## MnFeSn (space group P-3m1)
r2SCAN+DMFT at 600 K with a fixed double counting results
electrons' thermal conductivity at 600 K by DMFT: 7.31 W/(m K)